Calculated properties

formula & symmetry & case & theory & remark & result \\
\hline
ZnSe(110) [F$\bar{4}$3m]/CaMg$_2$Sb$_2$(0001) [P$\bar{3}$m1] heterojunction & - & - & r²SCAN+rVV10 with HSE06 band edges & - & E$_v$(ZnSe) - E$_v$(CaMg$_2$Sb$_2$) -1.25 eV; E$_c$(ZnSe) - E$_c$(CaMg$_2$Sb$_2$) -0.0854 eV \\
Nd2O2Te & I4/mmm & - & hybrid DFT (HSE06) & - & theoretical density 7.01 g/cm^3; decomposition energy (negative if stable) -167 meV/atom \\
tetragonal Ag$_2$Lu & I4/mmm, tetragonal & - & PET-OMATPES (a learned potential that was trained on r²SCAN), at its own relaxed structure and not DFT's & - & formation energy from the elements -0.34 eV atom⁻¹ \\
monoclinic MnS$_2$Sr & P2$_1$/c, monoclinic & - & DFT (r2SCAN) & - & magnetic moment per atom 0.00 μB/atom \\
monoclinic BiO$_5$PbV & C2/m, monoclinic & (001) surface plane, top layer O, then V, from the bulk band edges & hybrid DFT (HSE06) & - & surface IP 8.11 eV \\
zinc-blende CdTe & F-43m & In on Cd's site next to P on Te's site & hybrid DFT (HSE06) & - & E$_b$ for In$_{\mathrm{Cd}}^{+}$ + P$_{\mathrm{Te}}^{-}$ → (In$_{\mathrm{Cd}}$–P$_{\mathrm{Te}}$)$^{0}$ (positive = bound) 0.58 eV \\
monoclinic HfSe$_3$ & P2$_1$/m, monoclinic & mobile holes (h⁺) & PBEsol on HSE06 bands + spin-orbit coupling & - & ħω_max 38 meV \\
monoclinic La$_5$NO$_2$S$_4$ & C2/m, monoclinic & vacancy on the O sublattice, site 4i at 0.5 0 0.09 & r²SCAN with HSE06 band edges & further charges may be stable & PL FWHM (300 K, hole capture, initial charge +1) 0.44 eV \\